Computed values

compound, symmetry, theory, volume of the unit cell (88 atoms) [Å³], volume per atom [Å³]
cubic zinc rhenium oxide (Zn2Re2O7), "Fd-3m, #227", PET-OMat-S (machine-learned potential), 1049, 11.92